Computed values

When SnAg2BeTe2Se2 (space group C2) is calculated with HSE06 hybrid DFT, the unit cell volume (Z = 2) is 438.7 Å³.
When the potassium lutetium oxide KLuO2 (space group R-3m) is calculated with PBEsol+D4, the unit cell volume (hexagonal axes, 12 atoms) is 177.7 Å³.
We ran vdW-DF-cx on MoTeSe (space group R3m) and found that its unit cell volume (hexagonal axes, 9 atoms) is 199.9 Å³.
When germania (space group P6322) is calculated with PET-OMat-S (machine-learned potential), the unit cell volume (Z = 4) is 217.4 Å³.
When the lanthanum yttrium titanium oxide La3YTi4O12 (space group Im-3m) is calculated with GGA-PBEsol, the unit cell volume (40 atoms) is 471.4 Å³ and the volume per atom is 11.78 Å³.
When the sodium manganese arsenide NaMnAs (space group P4/nmm) is calculated with GGA-PBE, the unit cell volume (Z = 2) is 119.6 Å³.
When HfSiC2 (space group P3m1) is calculated with SevenNet-l3i5+D3(BJ) (machine-learned potential), the unit cell volume (Z = 1) is 53.16 Å³ and the volume per atom is 13.29 Å³.
We ran r2SCAN meta-GGA on KLiRa7Ni7C16 (space group Pm) and found that its unit cell volume is 710.7 Å³ and its number of atoms in the cell is 32.
When Hg3Cd3S4Se2 (space group P3m1) is calculated with PET-OMAD-S (machine-learned potential), the unit cell volume (Z = 1) is 313.6 Å³.
When lithium carbodiimide (space group I4/mmm) is calculated with PET-OMat-S (machine-learned potential), the unit cell volume is 119.2 Å³, the number of atoms in the cell is 10 and the volume per atom is 11.92 Å³.
We ran GGA-PBE on the tantalum chromium cobalt carbide Ta6Cr3Co3C2 (space group Imm2) and found that its unit cell volume (56 atoms) is 740.9 Å³.
When Mg2Cd2Se3Te (space group P3m1) is calculated with DFT-LDA, the unit cell volume is 227.6 Å³, the number of atoms in the cell is 8 and the volume per atom is 28.45 Å³.
When the manganese nickel cobalt boride MnNi2CoB2 (space group Cm) is calculated with PET-OMat-S (machine-learned potential), the unit cell volume (Z = 2) is 107.6 Å³.
When CuMnWO5F (space group Pna21) is calculated with r²SCAN+U, the unit cell volume is 391.0 Å³ and the number of formula units Z is 4.
We ran HSE06 hybrid DFT on ZrHf2SiS8 (space group P-42m) and found that its unit cell volume is 229.9 Å³ and its number of atoms in the cell is 12.
When the yttrium nickel silicide YNiSi2 (space group R-3m) is calculated with GGA-PBEsol, the unit cell volume (hexagonal axes, Z = 3) is 193.1 Å³.
When the Sr-Mn-Fe-Sn compound Sr2MnFeSn2 (space group P4/nmm) is calculated with r2SCAN meta-GGA, the unit cell volume is 328.4 Å³ and the number of formula units Z is 2.
We ran r2SCAN meta-GGA on Ca3YTi4O12 (space group Pm) and found that its unit cell volume is 224.2 Å³ and its number of formula units Z is 1.
When Ca3Cu (space group Pnma) is calculated with r2SCAN meta-GGA, the unit cell volume (16 atoms) is 521.6 Å³.
When ZrIBr2 (space group Ama2) is calculated with rVV10, the unit cell volume (16 atoms) is 531.6 Å³.
We ran r2SCAN meta-GGA on the Zn-Ga-Sn compound Zn4GaSn (space group Pmmm) and found that its unit cell volume is 103.2 Å³ and its number of atoms in the cell is 6.
When Al2MgCa2Si3O12 (space group P-1) is calculated with r2SCAN meta-GGA, the unit cell volume (40 atoms) is 429.2 Å³ and the volume per atom is 10.73 Å³.
We ran PET-OMat-S (machine-learned potential) on PdAg (space group Pmmn) and found that its unit cell volume (Z = 2) is 65.90 Å³ and its volume per atom is 16.48 Å³.
We ran SevenNet-l3i5 (machine-learned potential) on Sn2HfSiO8 (space group P2/m) and found that its unit cell volume is 137.0 Å³ and its number of atoms in the cell is 12.